Compound	Space group	Theory	Result
HfTi2	P6/mmm	r²SCAN	average interband contribution to Im(ε) in the 800–2500 nm range 41
Sc3In3TiS8	R-3m	r²SCAN	B/G 1.50; compressional wave velocity 4.69 km s⁻¹; transverse sound velocity 2.79 km s⁻¹; average sound velocity 3.09 km s⁻¹; Debye temperature θ_D 323 K; theoretical minimum κ_L 0.71 W m⁻¹ K⁻¹
MgCN2	I-42d	r²SCAN	single-axis rms displacement u_rms (Mg, 0 K) 0.058 Å; single-axis rms displacement u_rms (C, 0 K) 0.062 Å; single-axis rms displacement u_rms (N, 0 K) 0.069 Å
cubic AlSb(110)/orthorhombic PtO2(010) stack	-	r²SCAN+rVV10 with HSE06 band edges	ΔE_v (AlSb relative to PtO2) 1.20 eV; ΔE_c (AlSb relative to PtO2) 0.64 eV